MACE-MPA-0 (machine-learned potential) run on FeCr2SnO6 (space group No. 146) finished: unit cell volume (hexagonal axes) = 335.1 Å³, number of formula units Z = 3, volume per atom = 11.17 Å³
r2SCAN run on Sr2MnWO6 (space group No. 14) finished: unit cell volume = 257.4 Å³, number of atoms in the cell = 20